Calculated properties

| formula | space group | theory | result |
|---|---|---|---|
| NaAlP2S6 | Fdd2 | r²SCAN+SOC | valence spin splitting 3 meV; conduction spin splitting 0.00 meV |
| GaInSSe | No. 186 | vdW-DF3-opt2 | volume 25.5 Å³/atom |